Simulation summary

Ru (101̄1) contact to monolayer WSe₂ by r²SCAN+rVV10 → unrelaxed separation energy per unit area 1.30 J/m², height of the monolayer above the substrate surface 2.30 Å, contact work function 5.04 eV, E_vac(with sheet) − E_vac(without sheet) -0.713 eV